Computed values

## H-phase AlTi$_2$C, temperature: 300
self-consistent phonons (a learned potential corrected by PBEsol, on DFT's structure as the potential relaxed it when warm) results
S$_{vib}$(300 K) from SCPH with a PBEsol-corrected MLIP: 72.0 J/(mol K)
lowest dynamically stable temperature from SCPH with a PBEsol-corrected potential: 0.0 K

## BeRhCaSi$_2$ (P4/nmm), temperature: 300
self-consistent phonons (a learned potential corrected by PBEsol, on DFT's structure as the potential relaxed it when warm) results
S$_{vib}$(300 K) from SCPH with a PBEsol-corrected MLIP: 114.0 J/(mol K)

## LiAl7 (Fm-3m), temperature: 300
self-consistent phonons (a learned potential corrected by PBEsol, on DFT's structure as the potential relaxed it when warm) results
S$_{vib}$(300 K) from SCPH with a PBEsol-corrected MLIP: 206.4 J/(mol K)
lowest dynamically stable temperature from SCPH with a PBEsol-corrected potential: 0.0 K

## Tl$_2$IBr (P6$_3$/mmc), temperature: 300
self-consistent phonons (a learned potential corrected by PBEsol, on DFT's structure as the potential relaxed it when warm) results
S$_{vib}$(300 K) from SCPH with a PBEsol-corrected MLIP: 250.8 J/(mol K)
lowest dynamically stable temperature from SCPH with a PBEsol-corrected potential: 0.0 K

## Au$_3$KS$_2$ (R$\bar{3}$m), temperature: 300
self-consistent phonons (a learned potential corrected by PBEsol, on DFT's structure as the potential relaxed it when warm) results
S$_{vib}$(300 K) from SCPH with a PBEsol-corrected MLIP: 270.0 J/(mol K)
lowest dynamically stable temperature from SCPH with a PBEsol-corrected potential: 0.0 K

## NiNb$_2$ (I4/mcm), temperature: 300
self-consistent phonons (a learned potential corrected by PBEsol, on DFT's structure as the potential relaxed it when warm) results
S$_{vib}$(300 K) from SCPH with a PBEsol-corrected MLIP: 94.5 J/(mol K)
lowest dynamically stable temperature from SCPH with a PBEsol-corrected potential: 0.0 K